r2SCAN+D4 run on (NO2)BrF4 (space group C2/m) finished: mass per unit volume = 2.93 g/cm3, decomposition energy ΔE_d (compound minus competing phases) = -16 meV/atom
PET-OMAD-S (machine-learned potential) run on YRu2P2 (space group I4/mmm) finished: Voigt–Reuss–Hill shear modulus = 102.2 GPa, VRH-averaged elastic modulus E = 254.4 GPa, elastic stiffness constant C11 = 301.5 GPa, elastic stiffness constant C12 = 131.9 GPa, elastic stiffness constant C13 = 95.12 GPa, elastic stiffness constant C33 = 256.0 GPa
PBE+D3(BJ) run on zinc-blende aluminum arsenide, +1% uniaxial strain along [001] finished: theoretical energy band gap = 1.44 eV; vs experimental value: unstrained AlAs (cubic, F-43m): band gap = 2.16 eV (indirect)
LDA run on gamma-TiAl (space group P4/mmm) finished: average volume per atom = 15.4 A^3/atom
linear response in PBEsol run on AcReN3 (space group Pm-3m) finished: electron-phonon coupling constant = 0.58
r2SCAN run on Ba2O6SrTe (space group C2/m) (remark: without LO-TO splitting) finished: highest Γ-point phonon frequency = 727 cm⁻¹
r2SCAN run on CHfN2Zr2 (space group P3m1), neutral Zr vacancy (next to 6 N), 24-atom cell finished: DOS within ~0.4 eV of E_F = 0.175 states/eV per atom
r2SCAN run on As3Au2Li7 (space group P3m1), no spin finished: theoretical energy band gap = 0.00 eV
PBEsol run on epsilon-titanium hydride, at 6 GPa (remark: without LO-TO splitting) finished: highest Γ-point phonon frequency = 1426 cm⁻¹
PBE run on Co2Si4Zr (space group Cmcm) finished: ΔE_f = -0.60 eV atom⁻¹
r2SCAN run on O6RuSr2Tc (space group Cmcm) finished: net magnetic moment μ = 0.00 μ_B/atom
PBE run on mercuric fluoride (space group Fm-3m), at 3 GPa finished: theoretical energy band gap = 0.94 eV